Ti₃O (space group R3̄c)
functional: r²SCAN
shear modulus: 68 GPa
Young's modulus: 179 GPa

Ba₅B₃O₉F (space group Pnma)
functional: r²SCAN
shear modulus: 23.9 GPa
Young's modulus: 62.8 GPa
Poisson ratio: 0.32
density: 5.02 g/cm³
hydrostatic bulk modulus: 55.2 GPa
universal anisotropy index: 0.52

PdBa₂GeO₆ (space group Fm3̄m)
functional: r²SCAN+rVV10
shear modulus: 98 GPa
Young's modulus: 245 GPa

Fe3PdN (space group Pm-3m)
functional: r²SCAN
shear modulus: 47.1 GPa
Young's modulus: 131 GPa
Poisson ratio: 0.39
density: 8.41 g/cm³
hydrostatic bulk modulus: 206 GPa
universal anisotropy index: 0.18

HgBa₄Si (space group P2₁/m)
functional: PBEsol
shear modulus: 9 GPa
Young's modulus: 23 GPa

PdMgF₆ (space group R3̄)
functional: r²SCAN
shear modulus: 33 GPa
Young's modulus: 77 GPa

MnSc (space group P4/mmm)
functional: r²SCAN
shear modulus: 44 GPa
Young's modulus: 108 GPa

BaMgPt2Al (space group I-4m2)
functional: r²SCAN
shear modulus: 27.7 GPa
Young's modulus: 74.3 GPa
Poisson ratio: 0.34
density: 8.84 g/cm³
hydrostatic bulk modulus: 77.9 GPa
universal anisotropy index: 0.20

Pt₆B (space group Fddd)
functional: r²SCAN
shear modulus: 33.5 GPa
Young's modulus: 96.1 GPa
Poisson ratio: 0.44
density: 19.4 g/cm³
hydrostatic bulk modulus: 245 GPa
universal anisotropy index: 1.4

SrGa2Al2 (space group I4/mmm)
functional: r²SCAN
shear modulus: 39.8 GPa
Young's modulus: 98.2 GPa
Poisson ratio: 0.23
density: 4.46 g/cm³
hydrostatic bulk modulus: 61.1 GPa
universal anisotropy index: 0.01

Co₅Zr₄Sc (space group P4/mmm)
functional: r²SCAN
shear modulus: 69.2 GPa
Young's modulus: 175 GPa
Poisson ratio: 0.27
density: 7.14 g/cm³
hydrostatic bulk modulus: 125 GPa
universal anisotropy index: 0.01

Sb₄S₅ (space group P2₁)
functional: r²SCAN+rVV10
shear modulus: 6 GPa
Young's modulus: 14 GPa

Ni₆SiTe₂ (space group I4mm)
functional: r²SCAN+rVV10
shear modulus: 50 GPa
Young's modulus: 134 GPa

TiZrSc₁₄ (space group Amm2)
functional: r²SCAN
shear modulus: 38.5 GPa
Young's modulus: 95.1 GPa
Poisson ratio: 0.24
density: 3.28 g/cm³
hydrostatic bulk modulus: 59.9 GPa
universal anisotropy index: 0.07

Rb₂Al₂O₉P₂ (space group P1̄)
functional: r²SCAN
shear modulus: 20.1 GPa
Young's modulus: 49.3 GPa
Poisson ratio: 0.22
density: 3.08 g/cm³
hydrostatic bulk modulus: 27.8 GPa
universal anisotropy index: 1.8

AuNdSb (space group P6₃/mmc)
functional: r²SCAN
shear modulus: 38.2 GPa
Young's modulus: 98.1 GPa
Poisson ratio: 0.28
density: 9.89 g/cm³
hydrostatic bulk modulus: 72.9 GPa
universal anisotropy index: 0.35